Simulation summary

When the B interstitial (Bᵢ) in Ba₂Y₂O₅ (C2/m) is calculated with DFT-r2SCAN, the relaxation volume Ω_rel of an interstitial boron atom is 21.7 Å3 and the change in total magnetization of the cell upon insertion of one B atom is 0.00 μB.